Computed values

According to r²SCAN, the titanium zirconium oxide TiZr₃O₈ (I4/mmm) has a unit-cell volume of 253.3 Å³ and a number of atoms in the cell of 24.
According to r²SCAN, the magnesium copper arsenide MgCuAs (P6₃mc) has a unit-cell volume (6 atoms) of 97.94 Å³.
According to r²SCAN+U, the copper magnesium nickel fluoride CuMgNiF₆ (P4₂nm) has a unit-cell volume of 198.7 Å³ and a number of atoms in the cell of 18.
At the GGA-PBE level, germanium monosulfide (R3m) shows a unit-cell volume (hexagonal axes) of 124.6 Å³, a number of formula units Z of 3 and a volume per atom of 20.76 Å³.
At the GGA-PBE level, yttrium oxytelluride (I4/mmm) shows a unit-cell volume of 194.1 Å³ and a number of formula units Z of 2.
At the GGA-PBEsol level, InGaAsSb (Pmm2) shows a unit-cell volume of 113.6 Å³ and a number of formula units Z of 1.
At the PET-MAD-S 1.6 (machine-learned potential) level, the indium silver gold arsenide In₂AgAuAs₄ (P-1) (remark: doubtful: it relaxed to a cell whose proportions differ from the given one's by over 8%) shows a unit-cell volume (8 atoms) of 182.2 Å³ and a volume per atom of 22.78 Å³.
According to WC, PdGa (Pm-3m) has a unit-cell volume (Z = 1) of 29.02 Å³.
According to CHGNet 0.3.0 (machine-learned potential), the barium copper sulfide Ba₂CuS₃ (P-6) has a unit-cell volume of 211.0 Å³ and a number of atoms in the cell of 6.
At the PET-OMat-S (machine-learned potential) level, the zirconium ruthenium sulfide ZrRuS (F-43m) shows a unit-cell volume of 211.9 Å³, a number of formula units Z of 4 and a volume per atom of 17.66 Å³.
At the r²SCAN level, MnCo3Ge2 (P-3m1) shows a unit-cell volume (Z = 2) of 140.8 Å³ and a volume per atom of 11.73 Å³.
At the PET-OMAD-S (machine-learned potential) level, CaSe2 (C2/c) shows a unit-cell volume of 296.2 Å³ and a number of formula units Z of 4.